Task: estimate the a photodiode's simulation (drift-diffusion, with r2SCAN+rVV10's gap, HSE06's carriers and r2SCAN+rVV10's spectrum) result for Hg2ZnS3 (space group Imm2) (wavelength: 1550, thickness: 1000, diameter: 20, bias: 1, gap: own, bands: hse06).
Answer: quantum efficiency under 1550 nm illumination 88 % and J_sat 460.2 A/cm²